Calculated properties

formula  space group  system  functional  result
ordered Sr0.5Ca0.5Cd  No. 225  -  optPBE-vdW  DOS near EF (about ±0.2 eV) 0.718 states/eV per atom; avg. Fermi velocity vF 5.840 10⁵ m/s
Co2CuAl  No. 225  -  GGA-PBEsol  DOS near EF (about ±0.2 eV) 1.157 states/eV per atom; avg. Fermi velocity vF 2.137 10⁵ m/s; degree of spin polarisation around EF -74.21 %; Voigt–Reuss–Hill shear modulus 87.48 GPa; VRH-averaged elastic modulus E 228.9 GPa; elastic stiffness coefficient c11 243.6 GPa
WNi2Ga  No. 123  -  LDA+SOC  DOS near EF (about ±0.2 eV) 0.826 states/eV per atom; avg. Fermi velocity vF 3.762 10⁵ m/s
IrPtSi2  Pmc21  -  r²SCAN  DOS near EF (about ±0.2 eV) 0.131 states/eV per atom
Ta2TiVN4  No. 99  -  vdW-DF3-opt2  DOS near EF (about ±0.2 eV) 0.535 states/eV per atom
Ir2CuO6  No. 136  (100) surface plane, 6.7 Å thick film  HSE  DOS near EF (about ±0.2 eV) 0.085 states/eV per atom
SrPt2Cu3  No. 191  same cell size and shape as SrPt2Au3  HSE  DOS near EF (about ±0.2 eV) 0.270 states/eV per atom
Co2Ga2Se5  No. 164  same cell size and shape as Mn2Ga2Se5  r²SCAN+rVV10  DOS near EF (about ±0.2 eV) 0.229 states/eV per atom; largest single-site spin moment (m_max) 1.253 μ_B; mL (most magnetic element) 0.039 μ_B